DFT results

SrBi₂Te₄ (space group R3̄m); HSE06 with spin-orbit coupling; HSE06+SOC band gap: 0.32 eV; E_inv (HSE06, negative for inverted bands): 0.32 eV; topological bandgap E_g,topo (HSE06): 0.00 eV
Lu₂PtI₂ (space group R3̄m); HSE06 with spin-orbit coupling; HSE06+SOC band gap: 0.00 eV; E_inv (HSE06, negative for inverted bands): 2.58 eV
Ca₄Bi₂Te₃Br₂ (space group R3̄m); HSE06 with spin-orbit coupling; HSE06+SOC band gap: 0.33 eV; topological bandgap E_g,topo (HSE06): 0.33 eV
Y₂Sc₂Ge₂C (space group I4/mmm); HSE06 with spin-orbit coupling; HSE06+SOC band gap: 0.00 eV; E_inv (HSE06, negative for inverted bands): -1.26 eV
SrAu₄As₂ (space group R3̄m); HSE06 with spin-orbit coupling; HSE06+SOC band gap: 0.00 eV; topological bandgap E_g,topo (HSE06): 0.00 eV
Bi₄Po₃ (space group R3̄m); HSE06 with spin-orbit coupling; HSE06+SOC band gap: 0.00 eV; E_inv (HSE06, negative for inverted bands): -0.37 eV; topological bandgap E_g,topo (HSE06): 0.00 eV
Ba₂AuBi (space group Fm3̄m); HSE06 with spin-orbit coupling; HSE06+SOC band gap: 0.56 eV; E_inv (HSE06, negative for inverted bands): 0.86 eV